{"compound": "Al4PAsBiSb", "space_group": "Pm", "method": "r2SCAN", "average distance between P and its 4 nearest neighbours [angstrom]": 2.470}
{"compound": "GaAl₃AsP₂Sb", "space_group": "Amm2", "method": "HSE06", "average distance between P and its 4 nearest neighbours [angstrom]": 2.411}